Simulation summary

- In2BN3 (Cmc2_1): DFT-PBEsol volume of the unit cell 270.8 Å³, number of formula units Z 4
- Sn5Si3 (P-43m): GFN1-xTB (tight binding) unit cell volume 231.4 Å³, number of formula units Z 1
- Na2CrPuSe4 (P2/m): DFT (r2SCAN) unit cell volume (8 atoms) 191.5 Å³
- GeSb2Se4 (R-3m): DFT (r2SCAN) volume of the unit cell (hexagonal axes) 563.4 Å³, number of formula units Z 3
- Ta2MoSe6 (C2/m): r²SCAN+rVV10 cell volume 397.4 Å³, number of atoms in the cell 18
- Ti3NbMn4 (Pmmm): DFT-PBEsol conventional cell volume 103.8 Å³, number of formula units Z 1
- TiRu2PtAl2 (Cmmm): optPBE-vdW unit-cell volume 171.5 Å³, number of atoms in the cell 12
- CaAg2SiSe3S (P1): MACE-MPA-0 (machine-learned potential) cell volume V (Z = 1) 200.7 Å³
- ordered Ba0.5Sr0.5Te (R3m): PET-MAD-S 1.6 (machine-learned potential) cell volume V (hexagonal axes, 12 atoms) 487.5 Å³
- Nb2VMn3 (P6_3/mmc): DFT (r2SCAN) conventional cell volume 174.7 Å³, number of atoms in the cell 12
- sodium zinc antimonide (P6_3/mmc): HSEsol unit cell volume (6 atoms) 152.8 Å³, volume per atom 25.47 Å³
- HgZn3S4 (Pmn21): r²SCAN+rVV10 cell volume 331.7 Å³, number of formula units Z 2
- Pd2GaAl8 (C2/m): DFT (r2SCAN) cell volume V 352.0 Å³, number of formula units Z 2
- copper chromium disulfide (R3m): MACE-MPA-0 (machine-learned potential) unit cell volume (hexagonal axes) 222.4 Å³, number of atoms in the cell 12
- manganese(III) chloride (R-3): rev-vdW-DF2 volume of the unit cell (hexagonal axes) 538.0 Å³, number of atoms in the cell 24
- Ta3Mn2Rh (P4/mmm): DFT (r2SCAN) cell volume V (6 atoms) 88.26 Å³
- LiCdPSe4 (I-4): optB88-vdW unit-cell volume (Z = 2) 380.8 Å³
- Ag5Sn (R32): DFT (r2SCAN) cell volume V (hexagonal axes) 328.2 Å³, number of formula units Z 3
- FeNiP (P2_1/m): DFT (r2SCAN) volume of the conventional unit cell (18 atoms) 202.9 Å³
- RbIrS2 (R-3m): hybrid DFT (HSE06) volume of the unit cell (hexagonal axes) 251.2 Å³, number of formula units Z 3
- SrCu (R-3m): DFT-PBEsol unit cell volume (hexagonal axes, Z = 6) 357.8 Å³
- tin telluride (Pnma): r²SCAN+rVV10 volume of the unit cell 257.7 Å³, number of atoms in the cell 8, volume per atom 32.21 Å³
- Pb5Si3 (P-43m): DFT-PBEsol unit cell volume 258.9 Å³, number of atoms in the cell 8, volume per atom 32.36 Å³
- ordered GaAs0.5Sb0.5 (R-3m): DFT (r2SCAN) volume of the unit cell (hexagonal axes, 12 atoms) 255.0 Å³
- 1T-nickel ditelluride: r²SCAN+D3 unit cell volume 67.26 Å³, number of formula units Z 1
- Mg2Zn3HgO6 (C2): DFT (r2SCAN) conventional cell volume (24 atoms) 250.5 Å³
- GaBAl2N2P2 (Pm): DFT-PBEsol volume of the unit cell 105.7 Å³, number of atoms in the cell 8, volume per atom 13.21 Å³
- Cr2SnGe3 (Amm2): DFT (r2SCAN) volume of the conventional unit cell 179.2 Å³, number of formula units Z 2
- InCu3Se2 (C2/m): DFT-PBEsol unit cell volume 442.2 Å³, number of formula units Z 4
- GaAl(PO4)2 (C2): HSE06+D3 unit-cell volume 327.6 Å³, number of formula units Z 2
- Sr2NaO2I (R-3m): SevenNet-l3i5 (machine-learned potential) conventional cell volume (hexagonal axes) 475.1 Å³, number of formula units Z 3
- Zn11BeW12O48 (C2): r²SCANh unit-cell volume 1558 Å³, number of atoms in the cell 144